DFT results

N12 predicts that Sr₄ZnSi₃ in Pmm2, no. 25 has a unit cell volume of 217.4 Å³ and a number of formula units Z of 1.
DFT (r2SCAN) gives NaCO2 in P21/c a cell volume V (16 atoms) of 184.9 Å³.
hybrid DFT (HSE06) gives CrNi5 in Cmmm (remark: doubtful) a volume of the conventional unit cell of 141.3 Å³ and a number of atoms in the cell of 12.
r²SCAN+rVV10 predicts that Tl2HCl3 in P-1 has a volume of the unit cell (12 atoms) of 333.8 Å³.